KSnBr3 in Cmcm was studied in PBEsol (remark: without LO-TO splitting), where its highest phonon wavenumber at q = 0 (without LO–TO splitting) equals 145 cm-1. Within r²SCAN, mayenite electride (Ca₆Al₇O₁₆) (remark: without LO-TO splitting) is found to have a highest phonon wavenumber at q = 0 (without LO–TO splitting) of 922 cm-1.